Computed values

When AlGaNi2Ti2Li2 (space group P-4m2) is calculated with r2SCAN meta-GGA, the distance to the convex hull is 0.0 meV atom⁻¹, the atomisation energy per atom is 4.02 eV per atom and the volumetric mass density is 5.30 g/cm³.

We ran r2SCAN+rVV10 with HSE06 band edges on a Tl(0001) coating on CeO2(111) and found that its Schottky barrier height for electrons is 0.85 eV.

When V3Ba5O12F (space group P63/m) is calculated with r2SCAN meta-GGA, the average volume of barium atoms by Bader partitioning is 24.6 Å³, the average volume of vanadium atoms by Bader partitioning is 7.6 Å³, the average volume of oxygen atoms by Bader partitioning is 17.1 Å³ and the average volume of fluorine atoms by Bader partitioning is 19.6 Å³.

When bismuth iridate (Bi2Ir2O7) (space group Fd-3m) is calculated with r2SCAN meta-GGA, the volumetric mass density is 11.01 g/cm³, the energy relative to competing phases is -9 meV atom⁻¹, the atomisation energy per atom is 4.63 eV per atom and the electronic density of states at the Fermi level N(EF) is 0.37 per eV per atom.

We ran HSE06 hybrid DFT on YbFCl (space group P4/nmm) (at 12 gigapascals) (remark: doubtful: two programs disagree under PBEsol) and found that its unit cell dimension a is 3.648 Å, its c is 6.361 Å, its volumetric mass density is 8.927 g/cm³, its mean nearest-neighbour distance is 2.405 Å, its minimum first-shell distance around F is 2.221 Å and its maximum distance from F to its first-shell neighbors is 2.221 Å. In experiments on YbFCl (PbFCl type (matlockite), P4/nmm) at ambient pressure, a = 3.94, c = 6.825 Å.

We ran r2SCAN+U on the alpha-cobalt(II) metavanadate (0 1 0) surface (space group C2/m) (a half layer of CoV2O6 termination above CoV2O6) and found that its outward relaxation of surface Co atoms relative to the slab center is -0.14 Å.

When Mo3Dy2O12 (space group P-421m) is calculated with HSE06 hybrid DFT, the volumetric mass density is 4.66 g/cm³ and the energy relative to competing phases is -23 meV atom⁻¹.

We ran r2SCAN meta-GGA on ZrAl2SrO6 (space group C2/c) and found that its average volume per atom is 13 Å^3/atom.

We ran GGA-PBEsol on distrontium stannate (Sr2SnO4) (space group Cmce) (at 5 gigapascals) and found that its average volume per atom is 14 Å^3/atom.

When the Cd_i defect in zinc-blende cadmium(II) selenide (in the growth regime where the defect forms most readily) is calculated with r2SCAN+rVV10 with HSE06 band edges (remark: further charges may be stable), the formation energy with the Fermi level at midgap is 0.49 eV.

We ran HSE06 hybrid DFT on GaMn4Sr2Si3 (space group Amm2) and found that its total magnetic moment per atom is 1.4 Bohr magnetons per atom.

When ZnNi3B (space group Pmma) is calculated with r2SCAN meta-GGA, the EFG tensor eigenvalue Vzz for Zn is 0.23 ×10²¹ V/m², the EFG asymmetry parameter η at the Zn site is 0.62, the magnitude of CQ(Zn) is 0.690 MHz, the highest Zn NQR frequency is 0.194 MHz, the EFG tensor eigenvalue Vzz for B is 0.53 ×10²¹ V/m² and the EFG asymmetry parameter η at the B site is 0.88.

When Rh2MgSrGe2 (space group P4mm) is calculated with r2SCAN meta-GGA, the position of the reflectivity dip is 410 nm and the dip reflectance is 40 %.

When one bismuth and one palladium atom with their lattice sites swapped in Bi2Pd3S2 (space group C2/m) (charge: 0) is calculated with r2SCAN meta-GGA, the antisite pair formation energy (nearby sites) is 2.04 eV.

We ran r2SCAN meta-GGA on PtFeZr2Sb2 (space group I-42d) (for T = 300 K) and found that its frequency at which the normalised accumulated lattice thermal conductivity reaches 50% is 63 1/cm and its frequency at which the normalised accumulated lattice thermal conductivity reaches 90% is 157 1/cm.

When a dilute Cl impurity in NbTiN2 (space group P4/mmm) is calculated with r2SCAN meta-GGA, the solution energy of Cl on the N site is 1.12 eV, the solution energy of Cl on the N site at saturation is 3.12 eV and the relaxation volume of Cl on the N site is 11.8 Å³.